Calculated properties

Pb in the Ta matrix (T = 700 K) was studied in r²SCAN, where its free energy of segregation to grain boundaries equals -0.480 eV, its segregation energy at the deepest site equals -0.314 eV and its volume added per dissolved atom equals 5.125 Å³.